Calculated properties

## LaPt2Al4Si (space group P4/nmm)
DFT-r2SCAN results
interband ε2 (3 eV): 11
interband ε2 (5 eV): 8.0

## Ru$_2$AlGe (space group P4/mmm, tetragonal)
DFT-r2SCAN results
interband ε2 (0.5 eV): 21
interband ε2 (0.75 eV): 6.0
interband ε2 (1 eV): 3.1
interband ε2 (1.25 eV): 2.0
interband ε2 (1.5 eV): 2.2
interband ε2 (2 eV): 6.9